DFT results

compound & space group & functional & result \\
\hline
Cs$_{2}$Sr$_{2}$Cl$_{3}$Br$_{3}$ & P$\bar{4}$m2 & PET-OMAD-S (machine-learned potential) & cell volume V (10 atoms) 382.0 Å³ \\
Ti$_{4}$NbW$_{3}$Cu$_{4}$ & Fmm2 & DFT (PBEsol) & cell volume V 695.6 Å³; number of atoms in the cell 48 \\
211 MAX phase Nb$_{2}$AlC & - & DFT (PBE) & cell volume V 117.3 Å³; number of formula units Z 2 \\
Ta$_{2}$WCo & Fm$\bar{3}$m & hybrid DFT (HSE06) & cell volume V 255.2 Å³; number of formula units Z 4 \\
W6Cu7 & R-3m & DFT (PBEsol) & cell volume V (hexagonal axes, 39 atoms) 509.9 Å³ \\
Al$_{4}$Sb$_{3}$As & P$\bar{4}$3m & DFT (PBE) & cell volume V 227.8 Å³; number of atoms in the cell 8; volume per atom 28.48 Å³ \\
La$_{4}$ScTe$_{7}$ & Cm & r2SCAN+rVV10 & cell volume V 820.1 Å³; number of formula units Z 2 \\
BaIn$_{2}$O$_{4}$ & R$\bar{3}$m & vdW-DF2 & cell volume V (hexagonal axes) 401.3 Å³; number of atoms in the cell 21 \\
YSc$_{2}$AlN$_{4}$ & P1 & DFT (PBEsol) & cell volume V 184.4 Å³; number of formula units Z 2 \\
TaSi$_{2}$CGe$_{2}$ & P3m1 & DFT (PBE) & cell volume V 216.0 Å³; number of formula units Z 2; volume per atom 18.00 Å³ \\
D019 YAl3 & P63/mmc & vdW-DF-cx & cell volume V (Z = 2) 155.0 Å³; volume per atom 19.37 Å³ \\
LiAu$_{3}$O$_{2}$ & Ibam & hybrid DFT (HSE06) & cell volume V (Z = 4) 351.4 Å³ \\
Ti$_{2}$CAl MAX phase & - & PET-MAD-S 1.6 (machine-learned potential) & cell volume V 111.1 Å³; number of atoms in the cell 8; volume per atom 13.89 Å³ \\
MnRu$_{2}$Ga & R$\bar{3}$m & N12 & cell volume V (hexagonal axes, 12 atoms) 155.6 Å³ \\
CsHoS2 & R-3m & r2SCAN+rVV10 & cell volume V (hexagonal axes, 12 atoms) 338.4 Å³ \\
BaSr$_{3}$Ti$_{4}$O$_{12}$ & Im$\bar{3}$m & hybrid DFT (HSE06) & cell volume V 480.4 Å³; number of formula units Z 2 \\